Computed values

Calculations on TiMoN₂ [P4/mmm] with DFT (r2SCAN) yield a (ρλ)_max (worst transport axis) of 7.58 ×10⁻¹⁶ Ω m². Calculations on V₆PtGa₅ [Immm] with DFT (r2SCAN) yield a (ρλ)_max (worst transport axis) of 25.7 ×10⁻¹⁶ Ω m². Calculations on YIr₂In₇ [I4/mmm] with DFT (r2SCAN) yield a (ρλ)_max (worst transport axis) of 16.9 ×10⁻¹⁶ Ω m². With DFT (r2SCAN), we obtain for Y₆PtO₁₂ [R3̄] a (ρλ)_max (worst transport axis) of 282 ×10⁻¹⁶ Ω m² and a current spin polarization of -100 %.